Calculated properties

C15 Ir2Y (space group Fd-3m) by r²SCAN0 → cell volume 421.0 Å³, number of atoms in the cell 24
3R-WS2 (space group R3m) by rVV10 → unit-cell volume (hexagonal axes, 9 atoms) 167.1 Å³